Computed values

## tetragonal scandium iron cobalt carbide (ScFeCo2C) in No. 123
hybrid DFT (HSE06) results
calculated band gap: 0.00 eV

## Cd2Zn3S3Te2 in Cm
DFT (r2SCAN) results
calculated band gap: 1.06 eV

## monoclinic indium bismuth sulfide (InBiS2) in No. 12
DFT (r2SCAN) results
calculated band gap: 0.00 eV

## monoclinic CsSbS2 in No. 14
optB88-vdW results
calculated band gap: 1.75 eV

## tetragonal ZnNa2GeSe4 in No. 82
hybrid DFT (HSE06) results
calculated band gap: 2.64 eV

## monoclinic sodium cerium plutonium sulfide (NaCePu2S4) in No. 10
hybrid DFT (HSE06) results
calculated band gap: 0.00 eV

## MgAl2Si2 in P-3m1
hybrid DFT (HSE06) results
calculated band gap: 0.00 eV

## monoclinic TiHgCu2SSe3 in No. 8, +1.5% shear, axes [001] and [010]
HISS+SOC results
calculated band gap: 1.40 eV

## hexagonal CdPbSSe in No. 186, at a pressure of 1 GPa
hybrid DFT (HSE06) results
calculated band gap: 1.65 eV

## monoclinic intermetallic VAu4 in No. 12, (001) biaxial strain, ε = -0.8%
hybrid DFT (HSE06) results
calculated band gap: 0.00 eV

## trigonal intermetallic Li3CeBi2 in No. 164, (10-10) biaxial strain, ε = -1.5%
hybrid DFT (HSE06) results
calculated band gap: 0.18 eV

## monoclinic Zn3HgSnS3Te2 in No. 8
r²SCANh results
calculated band gap: 1.66 eV